Simulation summary

β-SiC by a model fitted to full electron-phonon transport (PBEsol, on bands fitted to HSE06's, with spin-orbit coupling) (remark: not converged) => maximum p-type power factor (direction-averaged, from a model fitted to full matrix elements) 120 μW/(cm K²)
AgAlSeS (Cc) by a model fitted to full electron-phonon transport (PBEsol, on bands fitted to HSE06's, with spin-orbit coupling) (remark: not converged) => maximum p-type power factor (direction-averaged, from a model fitted to full matrix elements) 8.0 μW/(cm K²)